[r2SCANh] tantalum vanadium oxide (Ta2V4O9) (P-3c1, No. 165): cell volume (Z = 2) = 331.5 Å³